Simulation summary

With DFT (r2SCAN), we obtain for PbZnAg2S4 (I-42m, tetragonal) (at 3 GPa) a wavenumber of the lowest-lying optical phonon at the Brillouin zone centre (negative if imaginary) of 30.50 cm^-1.
Calculations on CrLaSi2 (Cmcm, orthorhombic) with DFT (r2SCAN) (remark: not the ground state) yield a wavenumber of the lowest-lying optical phonon at the Brillouin zone centre (negative if imaginary) of 93.76 cm^-1.
Calculations on NiTi3 (Pm-3n, cubic) with hybrid DFT (HSE06) yield a wavenumber of the lowest-lying optical phonon at the Brillouin zone centre (negative if imaginary) of 74.46 cm^-1.
Calculations on Zr2Te (P-3m1, trigonal) with HSE12s yield a wavenumber of the lowest-lying optical phonon at the Brillouin zone centre (negative if imaginary) of 138.7 cm^-1.